Simulation summary

According to Meep, on r²SCAN, Sc3Os3Ge2B (space group P-62m) has an ER of the wire-grid polarizer (WGP) at 365 nm of 50.1 dB and a transmission of the wire grid at 365 nm of 60 %. According to Meep, on r²SCAN, Y$_2$CoRu$_3$Si$_4$ (space group P$\bar{4}$m2, no. 115) has an ER of the wire-grid polarizer (WGP) at 365 nm of 21.4 dB and a transmission of the wire grid at 365 nm of 66 %.